VPt₃S₄Se₄ [Pm, No. 6], isolated sheet, 1 ML by vdW-DF -> largest local magnetic moment (spin contribution) 1.150 μB
YTiBr6 [R3] by DFT (r2SCAN) -> largest local magnetic moment (spin contribution) 0.924 μB